Calculated properties

PET-OMat-S (machine-learned potential) predicts that CaMg3Sb2N6 in No. 1 has a conventional cell volume of 177.3 Å³, a number of formula units Z of 1 and a volume per atom of 14.78 Å³.

PBEsol predicts that Ga3O3N in No. 166 has a conventional cell volume (hexagonal axes) of 432.2 Å³ and a number of atoms in the cell of 42.

r2SCAN gives TaSiAs in P4/nmm a conventional cell volume of 96.48 Å³ and a number of formula units Z of 2.

revPBE predicts that perovskite sodium magnesium fluoride in No. 62 has a conventional cell volume of 246.8 Å³, a number of formula units Z of 4 and a volume per atom of 12.34 Å³.

PBEsol predicts that indium(III) nitride in No. 216 has a conventional cell volume of 123.5 Å³, a number of formula units Z of 4 and a volume per atom of 15.43 Å³.

r2SCAN gives ZnBe2O3 in No. 119 a conventional cell volume of 99.48 Å³ and a number of formula units Z of 2.

vdW-DF gives Ba3WS6 in No. 225 a conventional cell volume (Z = 4) of 1225 Å³.

r2SCAN gives Na2TiO3 in Fddd a conventional cell volume of 1029 Å³ and a number of formula units Z of 16.

rev-vdW-DF2 gives AgAu3O8 in No. 38 a conventional cell volume of 318.6 Å³, a number of formula units Z of 2 and a volume per atom of 13.27 Å³.

HSE06 predicts that Rb2AgIrCl6 in No. 164 has a conventional cell volume of 300.2 Å³ and a number of atoms in the cell of 10.

SG4 gives Pb2Se3S in No. 6 a conventional cell volume of 171.6 Å³ and a number of formula units Z of 1.

r2SCAN predicts that InGeGaTe3 in No. 156 has a conventional cell volume of 166.0 Å³ and a number of formula units Z of 1.

PET-OMat-S (machine-learned potential) gives Pd2Ag2Zn in No. 139 a conventional cell volume of 159.5 Å³ and a number of formula units Z of 2.

MACE-MPA-0 (machine-learned potential) gives TaRu4Au in No. 216 a conventional cell volume (Z = 4) of 371.3 Å³.

r2SCAN predicts that Cu2TiCl6 in No. 147 has a conventional cell volume of 204.6 Å³ and a number of atoms in the cell of 9.

r2SCAN predicts that Ta6Ni16Si7 G phase has a conventional cell volume of 1383 Å³ and a number of atoms in the cell of 116.

PET-MAD-S 1.6+D3(BJ) (machine-learned potential) predicts that monoclinic AlGaO3 in C2/m has a conventional cell volume (Z = 4) of 186.0 Å³.

PBE predicts that CsLuOF2 in No. 123 has a conventional cell volume of 89.75 Å³, a number of atoms in the cell of 5 and a volume per atom of 17.95 Å³.

r2SCAN predicts that Ir4CuGa3 in No. 139 has a conventional cell volume of 216.6 Å³ and a number of formula units Z of 2.

rigid-ion Morse (force field) predicts that GeSi2O6 in No. 5 has a conventional cell volume of 247.3 Å³ and a number of formula units Z of 2.

HSE06 predicts that Hf3ZrN4Se2 in No. 8 has a conventional cell volume of 300.1 Å³ and a number of formula units Z of 2.

GFN1-xTB (tight binding) predicts that silicon carbide in No. 194 has a conventional cell volume (4 atoms) of 61.88 Å³.

PBE gives Cs2Pd in No. 62 a conventional cell volume (12 atoms) of 557.0 Å³ and a volume per atom of 46.42 Å³.

r2SCAN+U gives manganese metagermanate in No. 161 a conventional cell volume (hexagonal axes) of 297.3 Å³, a number of atoms in the cell of 30 and a volume per atom of 9.910 Å³.

MS0 predicts that AuCd2InSe4 in No. 121 has a conventional cell volume (16 atoms) of 450.0 Å³.

r2SCAN predicts that nickel monophosphide in No. 61 has a conventional cell volume (Z = 8) of 200.0 Å³.

r2SCAN predicts that LaPtSi in Imm2 has a conventional cell volume of 251.2 Å³, a number of formula units Z of 4 and a volume per atom of 20.93 Å³.

PET-OMAD-S (machine-learned potential) gives Cd7Se5Te2 in No. 160 a conventional cell volume (hexagonal axes) of 1252 Å³, a number of formula units Z of 3 and a volume per atom of 29.81 Å³.

r2SCAN gives YAg2 in No. 139 a conventional cell volume of 127.4 Å³, a number of atoms in the cell of 6 and a volume per atom of 21.23 Å³.

rVV10 gives vanadia in No. 14 a conventional cell volume of 204.6 Å³ and a number of formula units Z of 2.

SevenNet-0 (machine-learned potential) predicts that Sr2ZrTiO6 in No. 99 has a conventional cell volume of 137.8 Å³, a number of atoms in the cell of 10 and a volume per atom of 13.78 Å³.

PET-OMat-S (machine-learned potential) predicts that MnZnTe2 in No. 115 (remark: not the ground state) has a conventional cell volume (Z = 1) of 122.8 Å³.